Computed values

We ran PBE+U on CrFeNi4O8 (space group C2/m) (remark: another spin order may be lower) and found that its net moment is 6.01 μB/formula unit.